First-principles data

At the r²SCAN level, SnZrBa2O6 in Fm-3m, No. 225 (absolute temperature 600 K) shows a median heat-carrier MFP of 5.3 nm, a median vg of heat-carrying phonons of 3.3 km s⁻¹ and a κ-weighted median phonon relaxation time of 2.4 ps.
At the r²SCAN level, Fe3Ti2Sb2 in R3m, No. 160 shows a bulk-to-shear modulus ratio of 0.98, a longitudinal wave speed cL of 5.05 km s⁻¹, a transverse speed of sound of 3.32 km s⁻¹, a mean sound velocity vm of 3.64 km s⁻¹, a characteristic Debye temperature Θ of 437 K and a κL,min of 1.1 W/(m K).
At the r²SCAN level, InCu4Mn in P63mc, No. 186 shows an average volume per atom of 13.7 Å3/atom.
At the r²SCAN level, Al4Pd3IrLa2 in P-4m2, No. 115 shows a compression modulus of 110 GPa.
At the r²SCAN with HSE06 band edges level, Zr replacing La (Zr_La) in La4Si2O7Se3 in I41/amd, No. 141 (Wyckoff position 16h (0, 0.01, 0.33), at the chemical potential limit most favourable to the defect) shows a formation energy (charge 0, Fermi level at VBM) of 2.27 eV, a formation energy (charge -1, Fermi level at VBM) of 4.86 eV, a formation energy (charge -2, Fermi level at VBM) of 7.95 eV and a formation energy (charge -3, Fermi level at VBM) of 11.56 eV.
According to r²SCAN+D3(BJ)-ATM, Y4SeO2 in R-3m has an average volume per atom of 19.4 Å3/atom.
According to r²SCAN+SOC, electron transport in Pd2BaP2 in P4/mmm, No. 123 (remark: The undoped crystal's own electrons and holes change the coefficient by 10 μV/K or more up to 10²¹ per cm³ at 300 K, up to 10²¹ at 600 K and up to 10²¹ at 900 K, and the second set's often at heavier doping and lower temperature too. Those values hang on the overlap, and on giving electrons and holes the same relaxation time. r2SCAN can close a real gap) has a Seebeck coefficient S at T = 900 K and doping concentration 1e+18 cm⁻³ of -7 uV/K, a Seebeck coefficient S at T = 900 K and doping concentration 1e+19 cm⁻³ of -7 uV/K, a Seebeck coefficient S at T = 900 K and doping concentration 1e+20 cm⁻³ of -7 uV/K and a Seebeck coefficient S at T = 900 K and doping concentration 1e+21 cm⁻³ of -3 uV/K.
According to PBEsol+SOC, the Ni2Fe2Mn (0001) surface in R-3m, No. 166 (film 4.0 angstroms in thickness) (remark: doubtful: it includes the strain energy of another functional's geometry) has an E_surf of 2.39 J m⁻².